Formula; Space group; Functional; Result
GaAl2N2As; I-4m2; DFT-PBEsol; "conventional cell volume 169.3 Å³; number of formula units Z 2"
hexagonal Ba2AgCuAs2; P-6m2, #187; MACE-MPA-0 (machine-learned potential); "conventional cell volume 162.4 Å³; number of formula units Z 1"
monoclinic MnRh2TeO8; P2/m, #10; r²SCAN+U; "conventional cell volume 127.7 Å³; number of formula units Z 1"
hexagonal In2CN2O2; P6_3/mmc, #194; DFT-PBEsol; conventional cell volume (Z = 2) 174.8 Å³
hexagonal CsAgTe; P-6m2, #187; PET-OMAD-S (machine-learned potential); conventional cell volume (3 atoms) 108.6 Å³
cubic ordered BeSe0.75S0.25; P-43m, #215; PET-OMat-S (machine-learned potential); "conventional cell volume 132.9 Å³; number of atoms in the cell 8"
NbBTe; R-3m; r²SCAN+D3(BJ)-ATM; conventional cell volume (hexagonal axes, Z = 6) 306.3 Å³
cubic CdCuSb; F-43m, #216; HSE12+SOC; "conventional cell volume 253.4 Å³; number of formula units Z 4; volume per atom 21.12 Å³"